TiGaN$_{2}$ (#160) by PBEsol → unit-cell volume (hexagonal axes) 279.5 Å³, number of atoms in the cell 24
ordered Ge$_{0.25}$Si$_{0.75}$ (#63) by PBEsol → unit cell volume (16 atoms) 330.3 Å³, volume per atom 20.64 Å³
BaSiBi (#1) by r2SCAN → unit cell volume 2916 Å³, number of atoms in the cell 78
antiperovskite Sc$_{3}$InB by LDA → unit-cell volume 96.14 Å³, number of atoms in the cell 5
SrCaNF (#160) by PET-MAD-S 1.6 (machine-learned potential) → cell volume (hexagonal axes) 206.4 Å³, number of atoms in the cell 12, volume per atom 17.20 Å³
cubic LaAlO3 (Pm-3m) by PBEsol → volume of the conventional unit cell 53.63 Å³, number of atoms in the cell 5, volume per atom 10.73 Å³
NiAl$_{2}$Se$_{4}$ (#12) by BEEF-vdW (remark: not the ground state; doubtful) → volume of the conventional unit cell (Z = 2) 276.2 Å³, volume per atom 19.73 Å³
BaCaF$_{2}$Br$_{2}$ (#160) by SevenNet-l3i5 (machine-learned potential) → volume of the conventional unit cell (hexagonal axes) 494.8 Å³, number of formula units Z 3, volume per atom 27.49 Å³
NaTlS (#156) by LDA → volume of the conventional unit cell (3 atoms) 74.09 Å³
CaIr2O6 (P-31m) by r2SCAN → unit cell volume (9 atoms) 117.1 Å³
ordered KTe$_{0.5}$S$_{1.5}$ (#14) by r2SCAN → conventional cell volume (24 atoms) 773.5 Å³
MgSc$_{2}$Se$_{2}$Te$_{2}$ (#5) by PBEsol → cell volume V 446.3 Å³, number of formula units Z 2
Pd$_{3}$Au$_{2}$Zn$_{2}$ (#166) by r2SCAN → cell volume (hexagonal axes) 338.9 Å³, number of atoms in the cell 21
CsPSSe$_{2}$ (#71) by PBEsol → volume of the conventional unit cell (Z = 4) 636.6 Å³, volume per atom 31.83 Å³
Lu$_{2}$In (#194) by PBEsol → cell volume V (6 atoms) 150.9 Å³
InF (#129) by rVV10 → unit cell volume 80.98 Å³, number of atoms in the cell 4
nevskite (BiSe) (#164) by PBE+D3(BJ) → unit-cell volume (Z = 6) 349.4 Å³
YGaN$_{2}$ (#156) by PET-OMat-S (machine-learned potential) → volume of the conventional unit cell 60.62 Å³, number of formula units Z 1
BaPt (#166) by PET-OMat-S (machine-learned potential) → volume of the conventional unit cell (hexagonal axes) 467.1 Å³, number of formula units Z 6
BaSnF6 (R-3m) by r²SCAN+D3(BJ)-ATM → volume of the conventional unit cell (hexagonal axes, 24 atoms) 359.9 Å³
La$_{3}$GeN$_{2}$ (#139) by mBEEF → unit cell volume 283.5 Å³, number of atoms in the cell 12
V2CAs (P63/mmc) by SevenNet-0 (machine-learned potential) → unit-cell volume (Z = 2) 95.72 Å³
Ca$_{5}$Sm$_{2}$Rh (#166) by r2SCAN → cell volume (hexagonal axes, Z = 6) 1894 Å³
LiEuAs (#62) by r²SCAN+rVV10 → volume of the unit cell 257.9 Å³, number of atoms in the cell 12